Computed values

## BaScCo4P4 (barium scandium cobalt phosphide) (space group P4/mmm)
r2SCAN + SOC results
magnetocrystalline anisotropy energy per unit volume: -0.38 MJ/m³
MCA energy: -0.091 meV per magnetic atom
spin magnetization: 0.19 T

## SrI2 (strontium diiodide) (space group Pbca), (210) slab
r2SCAN results
γ_surf: 0.2 J/m^2

## Ni3AgN (nickel silver nitride) (space group Pm-3m), +3% (001) biaxial strain
PBEsol+DMFT results
largest local d moment surviving at long times in the paramagnet: 0.324 μB
largest unscreened (instantaneous) d-shell local moment: 1.068 μB
quasiparticle mass enhancement 1/Z: 1.956

## HoMg(111) deposited on Ge(111)
r2SCAN+rVV10 results
remark: this method failed a lab check: work of separation
interface separation energy: 2.63 J/m^2

## intermetallic CdAgBi (space group P63mc)
r2SCAN results
wavenumber of the lowest-lying optical phonon at the Brillouin zone centre (negative if imaginary): 35.16 1/cm

## Co2Si/c-BN(001) metal-semiconductor junction
r2SCAN results
energy per unit interface area: 4.07 J/m^2

## Bi4O5S (space group C2/c)
r2SCAN+rVV10 results
net spin moment: 0.0 μB/atom

## NiSiO3 (space group R3c)
HSE06 results
max. atomic spin moment ms: 1.717 μB

## intermetallic PdAuCuSn2(11-20) (space group P3m1), 8.8 Å thick
HSE06 results
density of states within about 0.2 eV of the Fermi energy: 0.297 states/eV per atom

## ordered SnS0.2Se0.4Te0.4 (space group R-3m), in the Pb5SSe2Te2 lattice
HSE06 results
calculated bandgap energy: 0.2 eV

## TlHgCrF6 (thallium mercury chromium fluoride) (space group P312)
r2SCAN+U results
hole effective mass in the ab plane: 11 m_e
hole effective mass along the c axis: 8.1 m_e

## SrCaGaGe (strontium calcium gallium germanide) (space group Amm2)
r2SCAN results
position of the reflectivity dip: 500 nm
reflectance at the dip: 42 %

## YCoRu (space group Imma)
r2SCAN results
unscreened free-carrier plasma energy ħω_p: 3.80 eV
smallest principal Drude plasma energy ħω_p: 3.10 eV
lowest bulk plasmon energy: 9.42 eV
Q_LSP (−ε′/ε″) at 633 nm: 0.20
solar absorptance at zero transmittance: 37 %
visible light transmittance of a 10 nm film: 18 %

## intermetallic Rh3Ir2Pt (space group P4/mmm)
r2SCAN results
avg. Im ε_inter for λ from 800 to 2500 nm: 80

## KSc(CN2)2 (space group Pbcn)
r2SCAN results
enthalpy of formation: -0.8 eV per atom

## SnNbS2 (tin niobium sulfide) (space group P63/mmc)
r2SCAN results
calculated bandgap energy: 0.0 eV